With r2SCAN meta-GGA, we obtain for Ta2V3Pt in P63/mmc, no. 194 a reflectance at 450 nm of 59 %, a reflectance at 550 nm of 60 %, a reflectance at 633 nm of 59 % and a reflectance at 650 nm of 59 %. Calculations on MgSc4Se5 in I4/m, no. 87 with r2SCAN meta-GGA yield a reflectance at 450 nm of 8 %, a reflectance at 550 nm of 18 %, a reflectance at 633 nm of 53 % and a reflectance at 650 nm of 56 %. Calculations on YIr6B5 in C2/m, no. 12 with r2SCAN meta-GGA yield a reflectance at 450 nm of 49 %, a reflectance at 550 nm of 51 %, a reflectance at 633 nm of 52 % and a reflectance at 650 nm of 52 %. With r2SCAN meta-GGA, we obtain for Mg4Ag5Au in C2/m a reflectance at 450 nm of 77 %, a reflectance at 550 nm of 73 %, a reflectance at 633 nm of 74 % and a reflectance at 650 nm of 75 %. With r²SCAN+rVV10, we obtain for Ag2BiSbTe4 in P2/m, no. 10 a reflectance at 450 nm of 77 %, a reflectance at 550 nm of 75 %, a reflectance at 633 nm of 71 % and a reflectance at 650 nm of 70 %. With r2SCAN meta-GGA, we obtain for Mg3Pt4In in I4/mmm, no. 139 a reflectance at 450 nm of 55 %, a reflectance at 550 nm of 54 %, a reflectance at 633 nm of 60 % and a reflectance at 650 nm of 61 %. Calculations on Ag3GeS4 in I-42m, no. 121 with r2SCAN meta-GGA yield a reflectance at 450 nm of 19 %, a reflectance at 550 nm of 15 %, a reflectance at 633 nm of 11 % and a reflectance at 650 nm of 10 %. Calculations on Y6PN2S3 in C2/m, no. 12 with r2SCAN meta-GGA yield a reflectance at 450 nm of 16 %, a reflectance at 550 nm of 11 %, a reflectance at 633 nm of 37 % and a reflectance at 650 nm of 42 %. With r2SCAN meta-GGA, we obtain for C14 Laves phase CsNa2 in P63/mmc, no. 194 a reflectance at 450 nm of 72 %, a reflectance at 550 nm of 72 %, a reflectance at 633 nm of 75 % and a reflectance at 650 nm of 75 %. Calculations on CaZrNbIr2 in I-4m2, no. 119 with r2SCAN meta-GGA yield a reflectance at 450 nm of 42 %, a reflectance at 550 nm of 39 %, a reflectance at 633 nm of 41 % and a reflectance at 650 nm of 42 %. With r2SCAN meta-GGA, we obtain for Ta2NbW in P4/mmm, no. 123 a reflectance at 450 nm of 49 %, a reflectance at 550 nm of 46 %, a reflectance at 633 nm of 50 % and a reflectance at 650 nm of 52 %. Calculations on WRh6Zn5 in Cmmm, no. 65 with r2SCAN meta-GGA yield a reflectance at 450 nm of 56 %, a reflectance at 550 nm of 56 %, a reflectance at 633 nm of 54 % and a reflectance at 650 nm of 54 %. With r²SCAN+rVV10, we obtain for La4SnSb2Te in I-4m2, no. 119 a reflectance at 450 nm of 35 %, a reflectance at 550 nm of 36 %, a reflectance at 633 nm of 35 % and a reflectance at 650 nm of 35 %. Calculations on Hf3Ti2Al4 in C2/m, no. 12 with r2SCAN meta-GGA yield a reflectance at 450 nm of 52 %, a reflectance at 550 nm of 50 %, a reflectance at 633 nm of 52 % and a reflectance at 650 nm of 52 %. With r2SCAN meta-GGA, we obtain for Rh3GaB in P63/mmc a reflectance at 450 nm of 50 %, a reflectance at 550 nm of 59 %, a reflectance at 633 nm of 62 % and a reflectance at 650 nm of 62 %. With r²SCAN+rVV10, we obtain for Pt3IrTe8 in C2/m a reflectance at 450 nm of 58 %, a reflectance at 550 nm of 58 %, a reflectance at 633 nm of 57 % and a reflectance at 650 nm of 57 %. Calculations on Y3Pd13B2 in P6/mmm, no. 191 with r2SCAN meta-GGA yield a reflectance at 450 nm of 55 %, a reflectance at 550 nm of 56 %, a reflectance at 633 nm of 60 % and a reflectance at 650 nm of 61 %. Calculations on SrZr5N7 in Cmcm, no. 63 with r2SCAN meta-GGA yield a reflectance at 450 nm of 28 %, a reflectance at 550 nm of 22 %, a reflectance at 633 nm of 18 % and a reflectance at 650 nm of 17 %. Calculations on ScPd9Cu2 in P4/mmm, no. 123 with r2SCAN meta-GGA yield a reflectance at 450 nm of 60 %, a reflectance at 550 nm of 58 %, a reflectance at 633 nm of 63 % and a reflectance at 650 nm of 65 %. Calculations on Ti4CN3 in Pm-3m, no. 221 with r2SCAN meta-GGA yield a reflectance at 450 nm of 25 %, a reflectance at 550 nm of 29 %, a reflectance at 633 nm of 56 % and a reflectance at 650 nm of 60 %. Calculations on Ti3MnFe4 in P4/mmm, no. 123 with r2SCAN meta-GGA yield a reflectance at 450 nm of 48 %, a reflectance at 550 nm of 48 %, a reflectance at 633 nm of 49 % and a reflectance at 650 nm of 49 %. Calculations on Rh3PdSn4 in Pm, no. 6 with r2SCAN meta-GGA yield a reflectance at 450 nm of 48 %, a reflectance at 550 nm of 54 %, a reflectance at 633 nm of 55 % and a reflectance at 650 nm of 55 %. Calculations on K2BaInAs2 in Pmc21, no. 26 with r²SCAN+rVV10 yield a reflectance at 450 nm of 29 %, a reflectance at 550 nm of 30 %, a reflectance at 633 nm of 30 % and a reflectance at 650 nm of 29 %. Calculations on Ca2Mg3Pt2In in Cm, no. 8 with r2SCAN meta-GGA yield a reflectance at 450 nm of 50 %, a reflectance at 550 nm of 55 %, a reflectance at 633 nm of 67 % and a reflectance at 650 nm of 67 %. With r2SCAN meta-GGA, we obtain for Zr6AlSn in P-6m2, no. 187 a reflectance at 450 nm of 55 %, a reflectance at 550 nm of 54 %, a reflectance at 633 nm of 56 % and a reflectance at 650 nm of 55 %. Calculations on CaMgAg2Al2 in P-3m1 with r2SCAN meta-GGA yield a reflectance at 450 nm of 65 %, a reflectance at 550 nm of 53 %, a reflectance at 633 nm of 62 % and a reflectance at 650 nm of 64 %. With r2SCAN meta-GGA, we obtain for Ba3Rh4Ga4 in I-43m, no. 217 a reflectance at 450 nm of 48 %, a reflectance at 550 nm of 41 %, a reflectance at 633 nm of 55 % and a reflectance at 650 nm of 57 %. Calculations on SiB6 (silicon hexaboride) in R-3m, no. 166 with r2SCAN meta-GGA yield a reflectance at 450 nm of 18 %, a reflectance at 550 nm of 28 %, a reflectance at 633 nm of 29 % and a reflectance at 650 nm of 29 %. Calculations on La5In4Ga in P4/mmm, no. 123 with r2SCAN meta-GGA yield a reflectance at 450 nm of 59 %, a reflectance at 550 nm of 63 %, a reflectance at 633 nm of 57 % and a reflectance at 650 nm of 57 %. With r2SCAN meta-GGA, we obtain for YRuAl4 in Pmma, no. 51 a reflectance at 450 nm of 46 %, a reflectance at 550 nm of 54 %, a reflectance at 633 nm of 56 % and a reflectance at 650 nm of 56 %. With r2SCAN meta-GGA, we obtain for LaYPdAu in Amm2, no. 38 a reflectance at 450 nm of 44 %, a reflectance at 550 nm of 47 %, a reflectance at 633 nm of 46 % and a reflectance at 650 nm of 47 %. Calculations on La2Ga3Si2 in C2/m, no. 12 with r2SCAN meta-GGA yield a reflectance at 450 nm of 57 %, a reflectance at 550 nm of 61 %, a reflectance at 633 nm of 60 % and a reflectance at 650 nm of 60 %.